Computed values

## La<sub>6</sub>Pt<sub>13</sub>Al<sub>4</sub> (Im-3m, cubic)
r2SCAN results
N(E<sub>F</sub>): 0.36 per eV per atom

## Ti<sub>5</sub>TaFe<sub>6</sub> (Cmmm, orthorhombic)
r2SCAN results
N(E<sub>F</sub>): 0.50 per eV per atom

## Sr<sub>2</sub>IrPtSn<sub>4</sub> (Amm2, orthorhombic)
r2SCAN results
N(E<sub>F</sub>): 0.36 per eV per atom

## Mn<sub>2</sub>Pd<sub>6</sub>Cu (Fmmm, orthorhombic)
r2SCAN results
N(E<sub>F</sub>): 0.43 per eV per atom

## NiGa3 (Pnma)
r2SCAN results
N(E<sub>F</sub>): 0.28 per eV per atom

## EuAu5Ga (I-4m2)
r2SCAN results
N(E<sub>F</sub>): 0.41 per eV per atom

## Hf<sub>3</sub>IrAl<sub>3</sub>Si<sub>2</sub> (P-62m, hexagonal)
r2SCAN results
N(E<sub>F</sub>): 0.60 per eV per atom

## In7Bi (Fm-3m)
r2SCAN results
N(E<sub>F</sub>): 0.43 per eV per atom

## Ba<sub>3</sub>Zn<sub>4</sub>Al<sub>4</sub> (I-43m, cubic)
r2SCAN results
N(E<sub>F</sub>): 0.52 per eV per atom

## YTh<sub>2</sub>P<sub>3</sub> (Immm, orthorhombic)
r2SCAN results
N(E<sub>F</sub>): 0.44 per eV per atom

## PaO2 (Fm-3m)
r2SCAN results
N(E<sub>F</sub>): 0.65 per eV per atom

## VCr<sub>3</sub>Ni<sub>12</sub> (P4/mmm, tetragonal)
r2SCAN results
N(E<sub>F</sub>): 0.86 per eV per atom

## SrLaMg (I4mm, tetragonal)
r2SCAN results
N(E<sub>F</sub>): 0.85 per eV per atom

## B20 CoGe
r2SCAN results
N(E<sub>F</sub>): 0.25 per eV per atom

## Sc<sub>6</sub>Rh<sub>5</sub>Cu (Immm, orthorhombic)
r2SCAN results
N(E<sub>F</sub>): 0.49 per eV per atom

## YScCu<sub>4</sub> (F-43m, cubic)
r2SCAN results
N(E<sub>F</sub>): 0.83 per eV per atom